First-principles data

r2SCAN gives Ti2Pd2Pb (P4/mbm, no. 127) a total magnetic moment of 0.00 μB per formula unit.
r2SCAN gives Fe2CoPt2 (C2/m) a total spin moment of 8.77 μB per formula unit.
r2SCAN gives Co21Ge2B6 (Fm-3m, no. 225) a net magnetic moment of 24.79 μB per formula unit.
PBEsol gives Mn2AlC (P63/mmc) a total magnetic moment of 3.06 μB per formula unit.
rev-vdW-DF2 gives Bi4Te3S3 (Cm, no. 8) a magnetic moment per formula unit of 0.00 μB.
r2SCAN+rVV10 gives SrHgNpBr6 (P312, no. 149) a total magnetic moment of 3.00 μB per formula unit.
r2SCAN gives Ba3Ca2Mg3 (Immm, no. 71) a total magnetic moment per formula unit of 0.1 μB.
r2SCAN+U+rVV10 gives CoAs2O6 (P-31m) a magnetic moment per formula unit of 0.00 μB.
r2SCAN gives Sr3Pt4Cd7 (Immm, no. 71) a total spin moment of 0.00 μB per formula unit.
HSE06 gives NaCd2InS4 (Pmn2_1, no. 31) a total spin moment of 0.00 μB per formula unit.
r2SCAN+rVV10 gives LuAl3C3 (P6_3/mmc, no. 194) a magnetic moment of 0.00 μB/formula unit.
HSE12s gives MnFeGe (Pmmn) (remark: other calculations of this phase find no net moment) a total magnetic moment per formula unit of 6.85 μB.
r2SCAN predicts that Zn4Ta2O9 (P-3c1, no. 165) has a total magnetic moment of 0.00 μB per formula unit.
HSE06 predicts that Cu2In2TeS3 (C2, no. 5) has a magnetic moment per formula unit of 0.00 μB.
r2SCAN predicts that MoPt3Co2 (P-6m2, no. 187) (remark: another spin order may be lower) has a total magnetic moment per formula unit of 4.75 Bohr magnetons.
r2SCAN+rVV10 gives RbMnO2 (P2_1/m, no. 11) a magnetic moment per formula unit of 0.00 μB.
r2SCAN predicts that TaW3 (Fm-3m) has a magnetic moment of 0.00 μB per formula unit.
r2SCAN gives Sm2CoC (Immm, no. 71) (remark: 4f moments left out) a magnetic moment of 0.00 μB per formula unit.
r2SCAN predicts that Ga3O4 (P6_3mc, no. 186) has a magnetic moment per formula unit of 0.00 μB.
PBEsol predicts that Fe4O3F5 (Amm2, no. 38) has a total magnetic moment per formula unit of 0.40 μB.
SCAN+rVV10 gives Co3InSn2 (P4mm, no. 99) (remark: another spin order may be lower) a total spin moment of 4.66 μB/formula unit.
LDA gives Ti2Fe2In (P4/mbm, no. 127) (remark: another spin order may be lower) a total magnetic moment of 2.40 μB per formula unit.
PBE gives Mg7IrCo4 (Cm, no. 8) a total magnetic moment of 0.00 μB per formula unit.
PW91 predicts that Nd2NiSi3 (P-6m2) (remark: another spin order may be lower) has a magnetic moment per formula unit of 6.58 μB.
r2SCAN predicts that MgOsO4 (Cmmm) has a total magnetic moment of 0.00 μB/formula unit.
r2SCAN gives VGe (P213) a magnetic moment of 0.00 μB/formula unit.
LDA predicts that FePd6Mn (P4/mmm, no. 123) has a net magnetic moment of 8.57 μB per formula unit.
PBE+U gives Mg7Gd6Cu16 (Fm-3m, no. 225) (remark: another spin order may be lower) a net moment of 45.65 μB/formula unit.
r2SCAN predicts that Sc3HfN4 (Cmmm, no. 65) has a total magnetic moment per formula unit of 0.00 Bohr magnetons.
HSE06 predicts that Fe2SiGe (P21) (remark: other calculations of this phase find no net moment) has a magnetic moment of 3.59 μB/formula unit.
r2SCAN+D3(BJ) predicts that Eu4AgAs (Cmmm, no. 65) (remark: another spin order may be lower) has a magnetic moment of 30.40 μB/formula unit.
PBEsol predicts that Mn3CuN (P-4m2, no. 115) has a total magnetic moment of 0.00 μB per formula unit.